DFT results

Formula & Space group & System & Method & Remark & Result \\
\hline
Zn5SeS4 & #119 & Mn atom occupying a Zn lattice site, 4e site at (0, 0, 0.2), most favorable growth conditions for the defect & r2SCAN with HSE06 band edges & further charges may be stable & defect formation energy of the -1 charge state for EF at the valence band edge 3.84 eV \\
zinc rhodium oxide ZnRh2O4 & #227 & Zn interstitial, at the chemical potential limit most favorable to the defect & r2SCAN with HSE06 band edges & - & defect formation energy of the +2 charge state for EF at the valence band edge 1.55 eV; defect formation energy of the -1 charge state for EF at the valence band edge 6.55 eV; defect formation energy of the -2 charge state for EF at the valence band edge 9.41 eV \\